{"formula": "K3TaSe4", "sg": "I-42m", "xc": "r²SCAN", "unit cell volume (16 atoms) [Å³]": 664.8}
{"formula": "Ba4Sc2Cr5HfGe2VO8", "sg": "P4/mmm", "xc": "r²SCAN", "unit cell volume [Å³]": 382.0, "number of formula units Z": 1}
{"formula": "VTi3C2N2", "sg": "P4/mmm", "xc": "GFN1-xTB (tight binding)", "unit cell volume [Å³]": 71.07, "number of formula units Z": 1}
{"formula": "BaCaTi2O6", "sg": "Cmcm", "xc": "revPBE", "unit cell volume [Å³]": 502.3, "number of formula units Z": 4}
{"formula": "La4As2SbP", "sg": "P4/mmm", "xc": "PET-MAD-S 1.6 (machine-learned potential)", "unit cell volume (8 atoms) [Å³]": 241.9, "volume per atom [Å³]": 30.24}
{"formula": "Mg2CaBN3", "sg": "P63/mmc", "xc": "SOGGA", "unit cell volume (14 atoms) [Å³]": 198.0, "volume per atom [Å³]": 14.14}
{"formula": "Mn2Fe2N", "sg": "P4/mmm", "xc": "GGA-PBEsol", "unit cell volume [Å³]": 49.48, "number of atoms in the cell": 5, "volume per atom [Å³]": 9.897}
{"formula": "Cd5SSe3Te", "sg": "R3m", "xc": "r2SCAN+rVV10", "unit cell volume (hexagonal axes) [Å³]": 865.5, "number of formula units Z": 3}
{"formula": "TlPbI3", "sg": "Cmcm", "xc": "AM05", "unit cell volume [Å³]": 810.7, "number of atoms in the cell": 20}
{"formula": "tetragonal palladium sulfide", "xc": "SCAN", "unit cell volume (16 atoms) [Å³]": 276.0}
{"formula": "ferroelectric LiNbO3", "sg": "R3c", "xc": "PET-OMAD-S (machine-learned potential)", "unit cell volume (hexagonal axes, 30 atoms) [Å³]": 315.5}
{"formula": "beta-tungsten disilicide", "xc": "GGA-PBE", "unit cell volume (Z = 3) [Å³]": 122.6, "volume per atom [Å³]": 13.62}
{"formula": "ScHfCo6B4", "sg": "P6/mmm", "xc": "r²SCAN", "unit cell volume [Å³]": 120.1, "number of formula units Z": 1}
{"formula": "GaAlNAs", "sg": "R3m", "xc": "LDA", "unit cell volume (hexagonal axes) [Å³]": 193.2, "number of formula units Z": 3, "volume per atom [Å³]": 16.10}
{"formula": "SnHfSi2O8", "sg": "Cmmm", "xc": "r²SCAN", "unit cell volume [Å³]": 239.6, "number of atoms in the cell": 24}
{"formula": "Ni2Pd3Cu", "sg": "P4/mmm", "xc": "r²SCAN", "unit cell volume [Å³]": 78.24, "number of formula units Z": 1}
{"formula": "GaAlP2", "sg": "P-4m2", "xc": "MACE-MPA-0 (machine-learned potential)", "unit cell volume [Å³]": 83.28, "number of formula units Z": 1}
{"formula": "manganese selenide", "sg": "P63/mmc", "xc": "HSE06", "remark": "not the ground state; doubtful: it relaxed to a cell whose proportions differ from the given one's by over 8%", "unit cell volume (Z = 2) [Å³]": 83.47}
{"formula": "antimony trisulfide", "sg": "P21/c", "xc": "r2SCAN+D3(BJ)", "unit cell volume (Z = 4) [Å³]": 521.3, "volume per atom [Å³]": 26.07}
{"formula": "alpha-cristobalite germanium dioxide", "sg": "P41212", "xc": "r²SCAN", "unit cell volume (Z = 4) [Å³]": 176.2}
{"formula": "Mg3ZnGe2Si2N8", "sg": "P1", "xc": "r²SCAN", "unit cell volume [Å³]": 176.9, "number of atoms in the cell": 16}
{"formula": "ZrNiCuAl", "sg": "F-43m", "xc": "r2SCAN+rVV10", "unit cell volume [Å³]": 229.4, "number of atoms in the cell": 16}
{"formula": "FeCoB2", "sg": "Amm2", "xc": "PET-OMat-S (machine-learned potential)", "unit cell volume (Z = 2) [Å³]": 62.86, "volume per atom [Å³]": 7.858}
{"formula": "InGaAl2O6", "sg": "R3", "xc": "revPBE+D3(BJ)", "unit cell volume (hexagonal axes) [Å³]": 297.2, "number of formula units Z": 3}
{"formula": "zinc-blende SnC", "sg": "F-43m", "xc": "GGA-PBEsol", "unit cell volume [Å³]": 127.5, "number of formula units Z": 4, "volume per atom [Å³]": 15.93}
{"formula": "C13H12CuN2O8", "sg": "P-1", "xc": "r2SCAN+rVV10", "unit cell volume [Å³]": 676.1, "number of formula units Z": 2}
{"formula": "CaMo2O7", "sg": "Cmme", "xc": "r²SCAN", "unit cell volume (40 atoms) [Å³]": 630.0, "volume per atom [Å³]": 15.75}
{"formula": "Ag2InGaO4", "sg": "P-3m1", "xc": "r²SCAN", "unit cell volume [Å³]": 106.6, "number of atoms in the cell": 8}
{"formula": "BaAuZn2", "sg": "R3m", "xc": "HSE06", "unit cell volume (hexagonal axes, 12 atoms) [Å³]": 313.4, "volume per atom [Å³]": 26.12}
{"formula": "germanium-I", "xc": "MS2", "unit cell volume [Å³]": 179.2, "number of atoms in the cell": 8}
{"formula": "tetragonal bismuth oxybromide", "xc": "HSE06+D3", "unit cell volume (6 atoms) [Å³]": 129.0}
{"formula": "ordered Mg0.5Zn0.5O", "sg": "Cm", "xc": "PET-OMAD-S+D3(BJ) (machine-learned potential)", "unit cell volume (16 atoms) [Å³]": 185.9}